ScRhCoCd (Imm2) | PBEsol+DMFT | largest lasting magnetic moment of any d shell in the paramagnetic regime: 0.499 μ_B | maximum short-time (τ = 0) d-shell moment: 1.450 μ_B | ratio of the quasiparticle effective mass to the band mass: 1.623
Ti3IrCo2 (P4/mmm), (101) surface, 8.4 Å film | PBEsol+DMFT | largest lasting magnetic moment of any d shell in the paramagnetic regime: 0.654 μ_B | maximum short-time (τ = 0) d-shell moment: 1.647 μ_B | ratio of the quasiparticle effective mass to the band mass: 1.606
NiAs-type CoS (P63/mmc) | PBEsol+DMFT | largest lasting magnetic moment of any d shell in the paramagnetic regime: 0.274 μ_B | maximum short-time (τ = 0) d-shell moment: 1.414 μ_B | ratio of the quasiparticle effective mass to the band mass: 1.578
rhombohedral AgPd2Sn4 (R-3m, no. 166) | PBEsol+DMFT | largest lasting magnetic moment of any d shell in the paramagnetic regime: 0.014 μ_B | maximum short-time (τ = 0) d-shell moment: 0.708 μ_B | ratio of the quasiparticle effective mass to the band mass: 1.006
monoclinic Sr2CuN2O8 (C2/m, no. 12) | PBEsol+DMFT | largest lasting magnetic moment of any d shell in the paramagnetic regime: 0.837 μ_B | maximum short-time (τ = 0) d-shell moment: 0.930 μ_B
MAX-phase Nb2GaC, W-on-Nb substitution (W_Nb), substituted fraction x = 1/16 | PBEsol+DMFT | largest lasting magnetic moment of any d shell in the paramagnetic regime: 0.082 μ_B | maximum short-time (τ = 0) d-shell moment: 1.694 μ_B
A15 V3Ir | PBEsol+DMFT | largest lasting magnetic moment of any d shell in the paramagnetic regime: 0.118 μ_B | maximum short-time (τ = 0) d-shell moment: 1.844 μ_B | ratio of the quasiparticle effective mass to the band mass: 1.220
PdCrO4 (I41md) | PBEsol+DMFT | largest lasting magnetic moment of any d shell in the paramagnetic regime: 1.937 μ_B | maximum short-time (τ = 0) d-shell moment: 2.364 μ_B
Ti6CrSb2 (Amm2) | PBEsol+DMFT | largest lasting magnetic moment of any d shell in the paramagnetic regime: 0.230 μ_B | maximum short-time (τ = 0) d-shell moment: 1.974 μ_B | ratio of the quasiparticle effective mass to the band mass: 1.239
orthorhombic RhAsTe (Pmn2_1, no. 31) | PBEsol+DMFT | largest lasting magnetic moment of any d shell in the paramagnetic regime: 0.000 μ_B | maximum short-time (τ = 0) d-shell moment: 1.160 μ_B | ratio of the quasiparticle effective mass to the band mass: 1.042
tetragonal K2CrH5 (P4/mmm, no. 123) | PBEsol+DMFT | largest lasting magnetic moment of any d shell in the paramagnetic regime: 3.322 μ_B | maximum short-time (τ = 0) d-shell moment: 3.494 μ_B
tetragonal RhPt3 (P4/nmm, no. 129) | PBEsol+DMFT | largest lasting magnetic moment of any d shell in the paramagnetic regime: 0.191 μ_B | maximum short-time (τ = 0) d-shell moment: 1.293 μ_B | ratio of the quasiparticle effective mass to the band mass: 1.075
trigonal Cr3NbHf2N6 (P3m1, no. 156), under 2.5 GPa | PBEsol+DMFT | largest lasting magnetic moment of any d shell in the paramagnetic regime: 2.450 μ_B | maximum short-time (τ = 0) d-shell moment: 2.782 μ_B
orthorhombic Ta4Mo3Ir (Pmmm, no. 47), Hf-on-Ta substitution (Hf_Ta) (next to 4 Ir and 4 Mo), with 25% hafnium | PBEsol+DMFT | largest lasting magnetic moment of any d shell in the paramagnetic regime: 0.088 μ_B | maximum short-time (τ = 0) d-shell moment: 1.717 μ_B
tetragonal FeCo2Pt(1 0 0) (I-4m2, no. 119), 5.4 Å thick | PBEsol+DMFT | largest lasting magnetic moment of any d shell in the paramagnetic regime: 2.820 μ_B | maximum short-time (τ = 0) d-shell moment: 2.953 μ_B
monoclinic MnNi2Bi3S6 (C2/m, no. 12) | PBEsol+DMFT | largest lasting magnetic moment of any d shell in the paramagnetic regime: 2.353 μ_B | maximum short-time (τ = 0) d-shell moment: 2.767 μ_B